DFT results

At the SevenNet-l3i5 (machine-learned potential) level, AlAsB2P2 (#119) shows an atomic volume of 15 Å³/atom.
According to r2SCAN, Fe5GePd6 (#71) has an atomic volume of 14 Å³/atom.